Computed values

Calculations on ScBeB4 (Pbam) with r2SCAN meta-GGA yield a states at the Fermi level of 0.10 per eV per atom.